Calculated properties

| Formula | Space group | Method | Remark | Result |
|---|---|---|---|---|
| TaNb3O8F4 | Pmm2 | r2SCAN | - | cell volume V (16 atoms) 243.5 Å³ |
| monoclinic Al4As5In4N2P | No. 8 | PET-MAD-S 1.6 (machine-learned potential) | - | cell volume V 688.7 Å³; number of atoms in the cell 32 |
| PaPt3 | P63/mmc | PBEsol | - | cell volume V (8 atoms) 140.7 Å³ |
| rhombohedral Mo2SSe2Te | No. 160 | rVV10 | - | cell volume V (hexagonal axes) 389.9 Å³; number of atoms in the cell 18; volume per atom 21.66 Å³ |
| L12 TaRh3 | Pm-3m | PBEsol+D3(BJ) | - | cell volume V (Z = 1) 55.45 Å³; volume per atom 13.86 Å³ |
| orthorhombic HgPb3S4 | No. 38 | PBEsol | - | cell volume V (32 atoms) 820.5 Å³ |
| orthorhombic GePd2Pt2V | No. 47 | PBEsol | - | cell volume V 94.89 Å³; number of formula units Z 1 |
| Ga2AlBP4 | I-42m | PBEsol | - | cell volume V (16 atoms) 283.0 Å³; volume per atom 17.69 Å³ |
| cubic Co2NbPb | No. 225 | SCAN | - | cell volume V (Z = 4) 244.3 Å³ |
| hexagonal AgAsCa | No. 189 | r2SCAN | - | cell volume V (Z = 3) 192.4 Å³ |
| orthorhombic Ca3NP2Sc | No. 71 | PBEsol | - | cell volume V (14 atoms) 282.4 Å³; volume per atom 20.17 Å³ |
| monoclinic La4O10 | No. 12 | r2SCAN | - | cell volume V (Z = 2) 430.9 Å³ |
| half-Heusler CoSbZr | - | revPBE+D3 | - | cell volume V 215.9 Å³; number of atoms in the cell 12; volume per atom 17.99 Å³ |
| monoclinic CdGeO5Zr | No. 15 | r2SCAN | - | cell volume V (32 atoms) 453.6 Å³; volume per atom 14.17 Å³ |
| monoclinic O6Pb2SeTe | No. 6 | SevenNet-l3i5 (machine-learned potential) | - | cell volume V (10 atoms) 176.5 Å³ |
| hexagonal MoNbSe2Te2 | No. 187 | optB88-vdW | - | cell volume V (6 atoms) 149.5 Å³ |
| orthorhombic MgPd6Ti5 | No. 71 | r2SCAN | - | cell volume V (24 atoms) 372.2 Å³ |
| MoCoNi2Si5 | I-4m2 | r2SCAN | - | cell volume V 239.3 Å³; number of atoms in the cell 18; volume per atom 13.30 Å³ |
| monoclinic S5Ta2 | No. 15 | r2SCAN | - | cell volume V 611.9 Å³; number of atoms in the cell 28 |
| monoclinic As5Ga8P3 | No. 3 | GFN1-xTB (tight binding) | - | cell volume V 374.3 Å³; number of atoms in the cell 16 |
| NaZrO(PO4) | C2/c | r2SCAN | - | cell volume V (Z = 4) 409.9 Å³; volume per atom 12.81 Å³ |
| LiZrSe2 | P-3m1 | HSE06 | - | cell volume V (Z = 1) 79.60 Å³ |
| tetragonal HgMgP4Si2 | No. 82 | HSE06 | - | cell volume V 334.9 Å³; number of formula units Z 2 |
| orthorhombic Ba2MgS4Sr | No. 65 | PBEsol | - | cell volume V (16 atoms) 440.0 Å³; volume per atom 27.50 Å³ |
| PuSi | Pnma | GAM | - | cell volume V (Z = 4) 175.5 Å³; volume per atom 21.94 Å³ |
| La2S2Te | Immm | PET-OMAD-S (machine-learned potential) | - | cell volume V 352.8 Å³; number of atoms in the cell 10 |
| triclinic C13H10BrF3N2O2 | No. 2 | r2SCAN+rVV10 | - | cell volume V (Z = 2) 636.1 Å³ |
| CuBTeSe | Cc | PBE0 | - | cell volume V (Z = 4) 307.7 Å³ |
| GaBNP | P-6m2 | LDA | - | cell volume V 58.28 Å³; number of atoms in the cell 4; volume per atom 14.57 Å³ |
| tetragonal BaLaSr2 | No. 123 | PBEsol | - | cell volume V (4 atoms) 193.0 Å³ |
| tetragonal Pd5Ti3 | No. 123 | EAM (force field) | doubtful: it relaxed to a cell whose proportions differ from the given one's by over 8% | cell volume V 131.1 Å³; number of atoms in the cell 8; volume per atom 16.39 Å³ |
| trigonal Bi3GeSbSe7 | No. 156 | LDA | - | cell volume V 309.6 Å³; number of atoms in the cell 12 |